- triclinic C10H26Cl2N6NiO8 (P-1, No. 2): r2SCAN+rVV10 total spin moment 2.00 μB/formula unit
- trigonal Sr3FeBi2O9 (P-3m1, No. 164): DFT-r2SCAN (remark: another spin order may be lower) total spin moment 4.47 μB/formula unit
- orthorhombic CoNi2P (Pnma, No. 62): DFT-r2SCAN total spin moment 1.7 μB/formula unit
- cubic CaCe2O4 (Fd-3m, No. 227): BEEF-vdW (remark: another spin order may be lower) total spin moment 2.00 μB/formula unit
- monoclinic Ir2CoNi (C2/m, No. 12): DFT-PBEsol total spin moment 2.26 μB/formula unit
- RuWO4 (Pnc2): DFT-r2SCAN total spin moment 0.00 μB/formula unit
- tetragonal LaZn3Si (I4mm, No. 107): DFT-r2SCAN total spin moment 0.00 μB/formula unit
- orthorhombic HoGa (Cmcm, No. 63): DFT-r2SCAN (remark: 4f moments left out) total spin moment 0.23 μB/formula unit
- cubic Ac4As3 (I-43d, No. 220): r2SCAN+rVV10 total spin moment 1.8 μB/formula unit
- trigonal NaLiHfZr3N6 (P3_112, No. 151): DFT-r2SCAN total spin moment 0.00 μB/formula unit
- hexagonal NaAuHfF6 (P-6, No. 174): DFT-r2SCAN total spin moment 0.00 μB/formula unit
- monoclinic Ta2VN5 (P2_1/c, No. 14): DFT-r2SCAN total spin moment 0.00 μB/formula unit
- monoclinic Fe5Pd7 (C2/m, No. 12): DFT-r2SCAN total spin moment 17.78 μB/formula unit
- orthorhombic indium oxyfluoride (InOF) (Fddd, No. 70): r2SCAN+rVV10 total spin moment 0.00 μB/formula unit
- tetragonal zinc tantalate (ZnTa2O6) (P4_22_12, No. 94): r2SCANh total spin moment 0.00 μB/formula unit
- tetragonal Mn3FePd4 (P4/mmm, No. 123): rVV10 (remark: not the ground state) total spin moment 16.41 μB/formula unit
- orthorhombic KNpO4 (Cmmm, No. 65): DFT-r2SCAN total spin moment 0.00 μB/formula unit
- tetragonal Sn3Bi2 (I4/mmm, No. 139): r2SCAN+rVV10 total spin moment 0.00 μB/formula unit
- monoclinic Fe3PdPt6 (P2_1/m, No. 11): DFT-r2SCAN total spin moment 12.08 μB/formula unit
- TiFeO3 (Cmcm): DFT-PBEsol (remark: other calculations of this phase find no net moment) total spin moment 4.0 μB/formula unit
- orthorhombic SmAuGe (Cmc2_1, No. 36): DFT-r2SCAN total spin moment 0.00 μB/formula unit
- cubic Sr2LaFeO6 (Fm-3m, No. 225): EV93 (remark: not the ground state) total spin moment 3.0 μB/formula unit
- tetragonal CrIr2Rh (I-4m2, No. 119): DFT-PBEsol (remark: another spin order may be lower) total spin moment 1.13 μB/formula unit
- tetragonal ZnAl2SnP4 (I-4, No. 82): DFT-r2SCAN total spin moment 0.00 μB/formula unit
- SrU2O7 (R-3m): DFT-r2SCAN total spin moment 0.00 μB/formula unit
- L21 VCo2Si: DFT (LDA) total spin moment 1.89 μB/formula unit
- trigonal CaY8MgSi6O26 (P3, No. 143): DFT-r2SCAN total spin moment 0.00 μB/formula unit
- tetragonal ScTiCo2 (I4/mmm, No. 139): rev-vdW-DF2 (remark: another spin order may be lower) total spin moment 0.97 μB/formula unit
- tetragonal Ni18ThO20 (P4/nmm, No. 129): r2SCAN+U total spin moment 0.00 μB/formula unit
- monoclinic CoCu2GeAs3 (P2_1/c, No. 14): r2SCAN+rVV10 total spin moment 0.00 μB/formula unit
- Hf4MnGa3 (Pmm2): DFT-r2SCAN total spin moment 0.00 μB/formula unit
- tetragonal YbScAlSi2 (P4_2/mnm, No. 136): DFT-r2SCAN total spin moment 0.00 μB/formula unit